| crystal | symmetry | case | experiment | functional | remark | result |
|---|---|---|---|---|---|---|
| Ba2Pd6SiP | R-3m | - | - | r²SCAN | - | average interband ε₂ between 800 and 2500 nm 23 |
| CsCu₂NbTe₄ | Pna2₁ | - | - | r²SCAN+rVV10 shifted to the HSE06 gap | - | calculated blueshift of the absorption onset from the bandgap 0.27 eV; direct optical absorption onset E_onset at 10 μm⁻¹ 2.26 eV; direct contribution to the absorption coefficient at 589 nm 3.9 per μm; maximum theoretical PV efficiency for a 0.5-micrometer-thick absorber (direct absorption only) 21.4 % |
| SrCdCo₂F₈ | Cmmm | - | - | r²SCAN+U | - | distance to the convex hull 82 meV per atom; crystal density 4.54 g/cm^3 |
| layered perovskite Sr₂RuO₄ | - | - | - | HSE06 | - | formation energy per atom -2.2 eV per atom |
| amorphous Ba₀.₆Si₀.₄O₁.₄–4H-SiC interface | - | - | - | r²SCAN with hybrid band edges | a learned potential made the glass; this method failed a lab check: barrier for electrons | conduction band step from 4H-SiC to Ba₀.₆Si₀.₄O₁.₄ 1.07 eV |
| HfPdGe | P-62m | - | - | r²SCAN | - | unscreened Drude plasma energy 1.68 eV; lowest principal unscreened plasma frequency 1.46 eV; lowest plasmon energy ħω_pl 17.34 eV; solar energy absorption of an opaque layer 49 %; luminous transmittance T_lum for a 10 nm thin film 25 %; hyperbolic bandwidth 0.00 eV |
| Pd₂Ag₇ | P-31m | Mg on the Ag site (next to 10 Ag and 2 Pd), 1/21 substitution | - | r²SCAN | doubtful | density of states N(E) averaged over approximately EF ± 0.4 eV 0.361 states/eV per atom |
| Na2C2O4 | P21/c | - | - | r²SCAN | - | calculated band gap 3.9 eV |
| glassy Ge₃₃.₃₃O₆₆.₆₇ | - | In on the Ge site | - | HSE06 | this method missed its lab check; a learned potential made the glass | std. dev. over sites, vertical level vs. VBM, 0 → -1 0.35 eV; std. dev. over sites, vertical level vs. VBM, -1 → 0 0.13 eV |
| protoenstatite (MgSiO₃) | - | - | - | r²SCAN | - | root-mean-square displacement of oxygen atoms along a at 298 K 0.077 Å; √⟨u_b²⟩ of O at 298 K 0.088 Å; r.m.s. amplitude of thermal vibration of O along the c-axis at T = 298 K 0.077 Å |
| BaZnGa2Si | Imm2 | - | - | r²SCAN | - | Zn quadrupolar coupling constant CQ (absolute value) 8.65 MHz; highest NQR transition frequency for Zn 2.59 MHz; electric field gradient (EFG) Vzz at silicon nuclei -1.80 ×10²¹ V/m²; ηQ(Si) 0.33 |
| Cu₃N | Pm-3m | - | Cu3N (Pm-3m): smallest direct gap 2.22 eV (film, deposited at N2 flow ratio 0.7, 5.0 Pa, Tauc plot) | HSEsol | - | calculated minimum vertical gap between the valence and conduction bands 1.54 eV |
| CaCuSb | P63/mmc | interstitial Cu | - | r²SCAN with HSE06 band edges | - | (+/0) thermodynamic transition level above the valence band edge 0.28 eV; (+/0) thermodynamic transition level below the conduction band edge 0.01 eV |
| KAg₂SbBr₆ | R3 | - | - | HSE06 | - | calculated band gap 3.2 eV |
| ScFeZn4 | F-43m | - | - | r²SCAN | - | site-projected magnetic moment of Zn 0.00 μB |
| CaYAuZn | P4mm | - | - | r²SCAN | - | plasma frequency ωp 4.22 eV; Fermi velocity vF (rms) 5.29 ×10⁵ m/s; ρλ 15.4 ×10⁻¹⁶ Ω m²; minimum plasma frequency 3.56 eV; largest principal plasma frequency 4.51 eV; ρ × λ (best axis) 13.9 ×10⁻¹⁶ Ω m² |
| Tl₂MoBr₄Cl₂ | C2/m | - | - | r²SCAN+U+rVV10 | - | Tl 6s orbital occupancy per atom 2.0; occupied Tl 6s band centre relative to the VBM -3.43 eV; Tl 6p orbital occupancy per atom 0.8; Mo 4d orbital occupancy per atom 4.5; occupied Mo 4d band centre relative to the VBM -3.36 eV; Br 4p orbital occupancy per atom 5.3 |
| PdAu₃ | Pmm2 | - | - | GGA-PBEsol | - | directionally averaged bare plasma frequency 6.740 eV; directionally averaged resistivity–mean free path product 10.03 10⁻¹⁶ Ω m² |
| orthorhombic ZnAs | - | (001)-oriented surface | - | band alignment (HSE06, as a correction to r²SCAN+rVV10) | about 0.4 eV less on a face of like energy | depth of the valence band edge below the water oxidation level at pH 7 with the HSE06 hybrid functional -0.44 eV; min(HER margin, OER margin) at pH = 7 (HSE06, most stable surface) -0.44 eV |
| ZnP₂N₄ | R-3 | (02-21)-oriented surface, P termination above N, P and ZnN₃, from the bulk band edges | - | HSE06 | - | conduction band minimum below the vacuum level 1.3 eV |
| Tl2SrTa2O7 | I4/mmm | - | - | HSE06 | - | calculated minimum vertical gap between the valence and conduction bands 3.69 eV; calculated fundamental gap including spin–orbit effects 3.01 eV; calculated lowest direct bandgap including spin-orbit interaction 3.66 eV |
| ZrGaSe | P4/nmm | - | - | HSE06 | - | softest optical mode frequency at q = 0 (negative if unstable) 90.33 cm-1 |
| Rb2LuScS4 | P-3m1 | at 300 K | - | r²SCAN+rVV10 | - | wavenumber below which vibrational modes carry 50% of the heat current 61 cm-1; wavenumber below which vibrational modes carry 90% of the heat current 163 cm-1 |
| V₂Mo₂Al | C2/m | - | - | r²SCAN | - | V 3d orbital occupancy per atom 3.9; mean energy of the filled vanadium 3d states measured from the Fermi level -1.45 eV; Mo 4d orbital occupancy per atom 5.4; mean energy of the filled molybdenum 4d states measured from the Fermi level -2.21 eV; Al 3p orbital occupancy per atom 2.4; mean energy of the filled aluminum 3p states measured from the Fermi level -2.84 eV |
| La₃Co₄Sn₄ | I-43m | - | - | r²SCAN | - | calculated fundamental gap including spin–orbit effects 0.00 eV |
| RhI₂Br | C2/m | - | - | r²SCAN+rVV10 | - | electric field gradient (EFG) Vzz at bromine nuclei -38.1 ×10²¹ V/m²; ηQ(Br) 0.30; Br quadrupolar coupling constant CQ (absolute value) 284 MHz; highest NQR transition frequency for Br 144 MHz |
| La2O | P4/mmm | - | - | r²SCAN+rVV10 | - | bulk modulus B 77 GPa |
| Bi₂NpMoO₈ | Cmmm | - | - | HSE06 | - | calculated minimum vertical gap between the valence and conduction bands 1.52 eV |
| Sc₈CoZn₂ | C2/m | - | - | r²SCAN | - | average Bader volume of Sc 15.0 Å³; average Bader volume of Co 38.3 Å³; average Bader volume of Zn 34.9 Å³ |
| monoclinic molybdenum dioxide (100) deposited on lithium cobalt oxide (0001), fit 2 | - | - | - | r²SCAN+rVV10 | this method failed a lab check: work of separation | work of separation 1.08 J m-2 |
| Sr3HfGe2O9 | P-3m1 | - | - | r²SCAN shifted to the HSE06 gap | - | direct optical absorption onset E_onset at 1 μm⁻¹ 4.76 eV; calculated blueshift of the absorption onset from the bandgap 0.49 eV; direct optical absorption onset E_onset at 10 μm⁻¹ 5.88 eV; direct contribution to the absorption coefficient at 589 nm 0.00 per μm; maximum theoretical PV efficiency for a 0.5-micrometer-thick absorber (direct absorption only) 0.0 % |
| MgZnO (Mg content 12.5%)/CdZnO (Cd content 25%) heterojunction, coherently strained to (0001)-oriented In₀.₂₅Ga₀.₇₅N | - | - | - | HSE06+SOC | - | conduction band step from Mg₀.₁₂₅Zn₀.₈₇₅O to Cd₀.₂₅Zn₀.₇₅O -0.694 eV; calculated band gap Eg of Mg₀.₁₂₅Zn₀.₈₇₅O 2.75 eV; calculated band gap Eg of Cd₀.₂₅Zn₀.₇₅O 1.88 eV |